Calculated properties

Crystal  Symmetry  Theory  Remark  Result
BaSrAuAs  F-43m  r2SCAN+rVV10  -  entropy of lattice vibrations at 50 K 43.6 J/(mol K); entropy of lattice vibrations at 100 K 96.4 J/(mol K); entropy of lattice vibrations at 200 K 160.8 J/(mol K); entropy of lattice vibrations at 298 K 199.6 J/(mol K); entropy of lattice vibrations at 600 K 268.8 J/(mol K); entropy of lattice vibrations at 1000 K 319.6 J/(mol K)
Fe12Dy2P7  No. 6  DFT-r2SCAN  -  energy above the convex hull 29 meV per atom; total DOS at the Fermi energy 0.48 per eV per atom; bare electronic specific heat coefficient γ 23.9 mJ/(mol K²); D_calc 7.46 g/cm3; total magnetization excluding 4f moments 0.28 μB per formula unit
IrZr6Se2  No. 189  DFT-r2SCAN  -  energy above the convex hull 49 meV per atom; cohesive energy 6.06 eV atom⁻¹; total DOS at the Fermi energy 0.51 per eV per atom; bare electronic specific heat coefficient γ 10.89 mJ/(mol K²); D_calc 8.26 g/cm3; E_form (SOC) -0.912 eV atom⁻¹
Pt2PdIrBa8  No. 65  DFT-r2SCAN  -  energy above the convex hull 18 meV per atom; cohesive energy 3.76 eV atom⁻¹; total DOS at the Fermi energy 0.41 per eV per atom; bare electronic specific heat coefficient γ 11.6 mJ/(mol K²); D_calc 5.73 g/cm3; E_form (SOC) -0.485 eV atom⁻¹
Ni9Mg2La  No. 166  PBEsol+DMFT at 600 K with a fixed double counting  -  relative DMFT spectral weight of the magnetic ions at the poorer gap edge (taken as 0 for no gap or a gap set by a wide band) 0.00 %; electronic heat capacity coefficient by DMFT 65 mJ/(mol K²)
WNa3O4F  No. 62  DFT-r2SCAN  -  heat capacity at constant volume (50 K) 43.2 J/(mol K); heat capacity at constant volume (100 K) 99.9 J/(mol K); heat capacity at constant volume (200 K) 157.5 J/(mol K); heat capacity at constant volume (298 K) 181.8 J/(mol K); heat capacity at constant volume (600 K) 209.7 J/(mol K); heat capacity at constant volume (1000 K) 218.7 J/(mol K)
Ni3Mg5  No. 15  DFT-r2SCAN  -  energy above the convex hull 94 meV per atom; cohesive energy 2.85 eV atom⁻¹; total DOS at the Fermi energy 0.42 per eV per atom; bare electronic specific heat coefficient γ 7.84 mJ/(mol K²); D_calc 3.86 g/cm3
Rh5Ni5Co2  No. 12  DFT-r2SCAN  -  energy above the convex hull 28 meV per atom; cohesive energy 4.97 eV atom⁻¹; total DOS at the Fermi energy 0.91 per eV per atom; bare electronic specific heat coefficient γ 25.7 mJ/(mol K²); D_calc 10.51 g/cm3
SrMgPdSn2  I-4m2  DFT-r2SCAN  -  energy above the convex hull 58 meV per atom; cohesive energy 3.43 eV atom⁻¹; total DOS at the Fermi energy 0.39 per eV per atom; bare electronic specific heat coefficient γ 4.60 mJ/(mol K²); D_calc 6.05 g/cm3; E_form (SOC) -0.601 eV atom⁻¹
ZrSc3N4  No. 65  DFT-r2SCAN  -  heat capacity at constant volume (50 K) 7.2 J/(mol K); heat capacity at constant volume (100 K) 42.4 J/(mol K); heat capacity at constant volume (200 K) 113.6 J/(mol K); heat capacity at constant volume (298 K) 150.4 J/(mol K); heat capacity at constant volume (600 K) 185.6 J/(mol K); heat capacity at constant volume (1000 K) 194.4 J/(mol K)
PtSrAs  No. 194  DFT-r2SCAN  -  heat capacity at constant volume (50 K) 37.5 J/(mol K); heat capacity at constant volume (100 K) 59.1 J/(mol K); heat capacity at constant volume (200 K) 69.9 J/(mol K); heat capacity at constant volume (298 K) 72.6 J/(mol K); heat capacity at constant volume (600 K) 74.1 J/(mol K); heat capacity at constant volume (1000 K) 74.7 J/(mol K)
RhLa3Sb  No. 62  r2SCAN+rVV10  -  energy above the convex hull 0.0 meV per atom; cohesive energy 5.25 eV atom⁻¹; total DOS at the Fermi energy 0.81 per eV per atom; bare electronic specific heat coefficient γ 9.55 mJ/(mol K²); D_calc 7.08 g/cm3; E_form (SOC) -0.985 eV atom⁻¹
inverse Heusler NiFe2Si  -  DFT-r2SCAN  -  heat capacity at constant volume (50 K) 10.4 J/(mol K); heat capacity at constant volume (100 K) 42.0 J/(mol K); heat capacity at constant volume (200 K) 77.2 J/(mol K); heat capacity at constant volume (298 K) 88.4 J/(mol K); heat capacity at constant volume (600 K) 96.8 J/(mol K); heat capacity at constant volume (1000 K) 98.8 J/(mol K)
Al4AuIrY2  No. 38  DFT-r2SCAN  -  energy above the convex hull 50 meV per atom; cohesive energy 4.99 eV atom⁻¹; total DOS at the Fermi energy 0.35 per eV per atom; bare electronic specific heat coefficient γ 6.56 mJ/(mol K²); D_calc 7.29 g/cm3; E_form (SOC) -0.861 eV atom⁻¹
IrNi4La2Ge3  No. 115  DFT-r2SCAN  -  energy above the convex hull 78 meV per atom; cohesive energy 5.10 eV atom⁻¹; total DOS at the Fermi energy 0.82 per eV per atom; bare electronic specific heat coefficient γ 19.3 mJ/(mol K²); D_calc 8.99 g/cm3; E_form (SOC) -0.580 eV atom⁻¹
MnZr(BO3)2  R-3  r2SCAN+U  -  heat capacity at constant volume (50 K) 18 J/(mol K); heat capacity at constant volume (100 K) 62 J/(mol K); heat capacity at constant volume (200 K) 124 J/(mol K); heat capacity at constant volume (298 K) 160 J/(mol K); heat capacity at constant volume (600 K) 212 J/(mol K); heat capacity at constant volume (1000 K) 234 J/(mol K)
Ni5GeAs2  No. 71  PBEsol+DMFT  -  γ 14.600 mJ/(mol K²)
IrRuBaAs2  No. 119  PBEsol+DMFT  -  γ 5.850 mJ/(mol K²)
amorphous AlSiOxNy (Al:Si = 55:45, O:N = 58:42)  -  r2SCAN+rVV10  a learned potential made the glass  vibrational entropy at 300 K 1.44 k_B per atom; zero-point energy 100 meV per atom
VNaO2  No. 13  PBEsol+DMFT  -  γ 21.764 mJ/(mol K²)
Mg2In3Bi  P-1  DFT-r2SCAN  -  energy above the convex hull 60 meV per atom; cohesive energy 2.25 eV atom⁻¹; total DOS at the Fermi energy 0.35 per eV per atom; bare electronic specific heat coefficient γ 4.98 mJ/(mol K²); D_calc 6.39 g/cm3; E_form (SOC) -0.098 eV atom⁻¹
Pd8SbSe2  No. 12  DFT-r2SCAN  -  energy above the convex hull 59 meV per atom; cohesive energy 3.93 eV atom⁻¹; total DOS at the Fermi energy 0.44 per eV per atom; bare electronic specific heat coefficient γ 11.4 mJ/(mol K²); D_calc 10.45 g/cm3; E_form (SOC) -0.255 eV atom⁻¹
Ge3P4  No. 215  DFT-r2SCAN  -  lowest zone-center optical phonon frequency (negative if imaginary) 111.1 cm^-1; average linear CTE at 300 K 5.605 10⁻⁶/K; mean Gruneisen parameter ⟨γ⟩ (300 K) 0.607; molar heat capacity at constant pressure and 300 K 154.14 J/(mol K); standard entropy at 298.15 K 183.40 J/(mol K)
CdCoTb4  No. 216  DFT-r2SCAN  -  energy above the convex hull 0.0 meV per atom; total DOS at the Fermi energy 0.67 per eV per atom; bare electronic specific heat coefficient γ 9.48 mJ/(mol K²); D_calc 8.92 g/cm3